First-principles data

At the r2SCAN+rVV10 level, HfGeTe (2L) (remark: this method failed a lab check: work of separation) shows a work of separation W_sep of 0.429 J/m². According to r2SCAN+rVV10, a tetragonal Ta2B(001)/orthorhombic SrZrO3(010) stack (remark: this method failed a lab check: work of separation) has a W_sep of 2.39 J/m². At the r2SCAN+rVV10 level, Pnma LaInO3(110) on P-3m1 BaMg2As2(0001) shows a W_sep of 1.42 J/m², a smallest cross-interface atomic separation of 1.92 Å and an interface dipole potential of 0.341 eV. According to r2SCAN+rVV10, a B2 TiTc(100)/tetragonal Sr3Ti2O7(001) stack (remark: this method failed a lab check: work of separation) has a W_sep of 1.36 J/m². At the r2SCAN+rVV10 level, Fm-3m Pt(100) on P63/m Si3N4(10-10), fit 3 (remark: this method failed a lab check: work of separation) shows a W_sep of 2.96 J/m². At the r2SCAN+rVV10 level, a cubic TiRu(111)/hexagonal La(0001) stack shows a W_sep of 3.81 J/m², a smallest cross-interface atomic separation of 2.51 Å and a contact potential difference V_CPD of 0.88 eV. At the r2SCAN+rVV10 level, a δ-NbN(100)/rhombohedral BaTiO3(11-20) stack (remark: this method failed a lab check: work of separation) shows a W_sep of 1.50 J/m². At the r2SCAN+rVV10 level, a TiO2(112) [I4_1/amd]/monoclinic La2Si2O7(011) stack shows a W_sep of 0.490 J/m², a smallest cross-interface atomic separation of 2.54 Å and an interface dipole potential of 1.46 eV.